{"compound": "normal spinel zinc orthostannate", "method": "r2SCAN+rVV10", "unit cell volume [Å³]": 639.2, "number of formula units Z": 8}
{"compound": "AuIn₄IrSr₂", "space_group": "Pm", "method": "DFT-r2SCAN", "unit cell volume (Z = 1) [Å³]": 200.1, "volume per atom [Å³]": 25.01}
{"compound": "AlC₂PTi₄", "space_group": "P6̄m2", "method": "DFT-r2SCAN", "unit cell volume [Å³]": 106.1, "number of formula units Z": 1}
{"compound": "Al6AsS4", "space_group": "Cmcm", "method": "DFT-r2SCAN", "unit cell volume (44 atoms) [Å³]": 841.8}